DFT results

Sc4NbGa3 in I4/mmm | MACE-MPA-0 (machine-learned potential) | mean atomic volume: 19 Å³/atom
ordered In$_{0.25}$Ga$_{0.25}$Al$_{0.5}$N in P3m1, no. 156, V$_{In}^{0}$ center (site 2 of 2), 48-atom cell | DD-r2SCANH (remark: doubtful) | calculated width of the largest electronic gap close to E$_{F}$: 0.974 eV
ScGa$_{2}$AlO$_{6}$ in C2/m, no. 12 | HSE06+BSE | RI at 589 nm (incl. excitons): 2.063
Cr$_{2}$VS$_{4}$ in Cm, no. 8 | r2SCAN | K/μ: 1.47 | longitudinal speed of sound: 6.21 km/s | shear-wave speed c$_{s}$: 3.71 km/s | average sound velocity: 4.10 km/s | characteristic Debye temperature Θ: 480 K | minimal lattice thermal conductivity (k$_{min}$): 1.2 W/m-K
Sc7BiO4S8 in I4mm | PBEsol | mean atomic volume: 17 Å³/atom
Ca$_{3}$MoN$_{3}$ in P6$_{3}$/m, no. 176 | r2SCAN | elastic tensor component C$_{11}$: 68.2 GPa | elastic tensor component C$_{12}$: 40.6 GPa | elastic tensor component C$_{13}$: 29.1 GPa | elastic tensor component C$_{33}$: 135 GPa | elastic tensor component C$_{44}$: 43.3 GPa
Tm$_{6}$GaSb$_{2}$ in P$\bar{6}$2m, no. 189, face: (0 0 1) | r2SCAN | mean specific surface energy of the Wulff polyhedron: 1.07 J/m2 | dominant facet family's share of the equilibrium crystal shape (ECS) area: 45 % | flatness of the Wulff polyhedron: 1 | crystal elongation from the Wulff construction: 1.11 | Wulff shape sphericity Ψ: 0.96 | ΔE$_{f}$ (5 nm particle): -0.573 eV/atom
V2Fe4GeSi in P4/mmm | r2SCAN | shear elastic modulus: 117 GPa | Young's modulus E: 292 GPa | Poisson's ratio σ: 0.25 | density: 7.68 g/cm3 | inverse volume compressibility: 194 GPa | Ranganathan–Ostoja-Starzewski anisotropy index: 0.32
Na2BeB2O5 in C2/c, B vacancy | r2SCAN with HSE06 band edges | unpaired-spin count for q = +2: 1 | unpaired-spin count for q = +1: 0.00 | unpaired-spin count for q = 0: 1 | unpaired-spin count for q = -1: 0.00 | unpaired-spin count for q = -2: 1 | unpaired-spin count for q = -3: 0.00
ordered In$_{0.25}$Al$_{0.75}$P in P$\bar{4}$3m, no. 215, V$_{Al}$ center | HSE06 | transition level (+1/+3) above E$_{v}$: 0.64 eV | transition level (+1/+3) below E$_{c}$: 1.76 eV | transition level (−2/+1) above E$_{v}$: 1.35 eV | transition level (−2/+1) below E$_{c}$: 1.06 eV | triple acceptor level (−3/−2) above E$_{v}$: 1.61 eV | triple acceptor level (−3/−2) below E$_{c}$: 0.80 eV
ordered LaZr$_{0.5}$Ti$_{0.5}$Ge in P$\bar{4}$m2, no. 115 | BEEF-vdW (remark: doubtful: it includes the strain energy of another functional's geometry) | formation enthalpy: -0.6 eV/atom
Li$_{6}$Mn$_{5}$O$_{10}$ in Cm, no. 8 | HSE06 | maximum absolute local magnetic moment on Mn (atomic-sphere integration): 4.15 Bohr magnetons
C$_{6}$H$_{13}$Cl$_{3}$CoN$_{2}$ in P2$_{1}$, no. 4 | r2SCAN+rVV10 shifted to the HSE06 gap | refractive index along the b axis at 589 nm: 1.63 | n (λ = 589 nm, E at 17° to a): 1.64 | n (λ = 589 nm, E at 44° to c): 1.64
ScCu$_{4}$Zn in F$\bar{4}$3m, no. 216 | HSE06 | bulk elastic modulus: 111 GPa
ZnPI in Cmcm, no. 63 | HSE06+D3(BJ) (remark: doubtful) | calculated electronic band gap: 0.2 eV
Ta2RuAl3 in R-3m | PET-OMAD-S (machine-learned potential) | arithmetic mean of the Voigt and Reuss shear moduli: 94.23 GPa | modulus of elasticity (Hill average): 240.0 GPa | single-crystal elastic constant C11: 289.0 GPa | single-crystal elastic constant C12: 116.3 GPa | single-crystal elastic constant C13: 119.7 GPa | single-crystal elastic constant C33: 300.8 GPa